Calculated properties

Formula & Space group & Functional & Result \\
\hline
Al3PSb2 & P3m1 & DFT-PBEsol & unit cell volume (Z = 1) 156.4 Å³ \\
TiNb & R-3m & PET-OMat-S (machine-learned potential) & unit cell volume (hexagonal axes, 6 atoms) 108.7 Å³; volume per atom 18.11 Å³ \\
chalcopyrite ZnSiAs2 & I-42d & PET-OMAD-S (machine-learned potential) & conventional cell volume 342.2 Å³; number of formula units Z 4 \\
Li2LaSb & Fm-3m & DFT-PBE & cell volume V (16 atoms) 338.4 Å³; volume per atom 21.15 Å³ \\
Ge2ScSbTe5 & R3m & r2SCAN+rVV10 & cell volume (hexagonal axes, 27 atoms) 805.4 Å³ \\
ordered Sr0.5Ca1.5AgPd & P-4m2 & DFT-r2SCAN & unit cell volume 194.8 Å³; number of atoms in the cell 8 \\
InSiO3 & P-31m & DFT-HSE06 & cell volume V (Z = 2) 132.9 Å³ \\
ordered AlSb0.75As0.25 & P-43m & r2SCAN+rVV10 & unit-cell volume 219.8 Å³; number of atoms in the cell 8 \\
Na3NbS2Se2 & Cmm2 & DFT-HSE06 & unit-cell volume (16 atoms) 695.8 Å³; volume per atom 43.49 Å³ \\
Ca3Ga & P4/mmm & DFT-PBEsol & cell volume (Z = 1) 126.9 Å³ \\
Zn16TiW7O32 & C2 & r2SCAN+U & unit cell volume 1468 Å³; number of formula units Z 2; volume per atom 13.11 Å³ \\
Th2CuIn & Fm-3m & DFT-r2SCAN & cell volume V 421.3 Å³; number of atoms in the cell 16 \\
Ti2MoGe2 & C2/m & HSEsol & volume of the unit cell (10 atoms) 157.2 Å³ \\
PbGe7 & Pmm2 & GFN1-xTB (tight binding) & unit cell volume (Z = 1) 209.0 Å³ \\
Fe3O5 & P2_1/c & r2SCAN+U & unit cell volume 399.7 Å³; number of formula units Z 4 \\
PbPtTeO6 & P-31c & DFT-r2SCAN & volume of the conventional unit cell 259.2 Å³; number of atoms in the cell 18; volume per atom 14.40 Å³ \\
TiPt8 & I4/mmm & SevenNet-0 (machine-learned potential) & conventional cell volume 279.8 Å³; number of formula units Z 2 \\
ScIr6Ga5 & Immm & DFT-r2SCAN & conventional cell volume (24 atoms) 341.0 Å³; volume per atom 14.21 Å³ \\
Li2Cd2PSb & R3m & DFT-r2SCAN & cell volume V (hexagonal axes, 18 atoms) 392.8 Å³ \\
Na2Cu2ThS4 & C2/m & DFT-r2SCAN & volume of the unit cell (Z = 2) 376.7 Å³ \\
TiSe & P-6m2 & r2SCAN+rVV10 & volume of the unit cell (Z = 1) 34.01 Å³ \\
ZrIrAgIn & F-43m & DFT-PBEsol & volume of the conventional unit cell (16 atoms) 284.6 Å³ \\
HfTe3 & P4/nmm & DFT-r2SCAN & volume of the conventional unit cell (8 atoms) 231.4 Å³ \\
P4S5 & P2_1/m & DFT-r2SCAN & unit cell volume 450.0 Å³; number of atoms in the cell 18 \\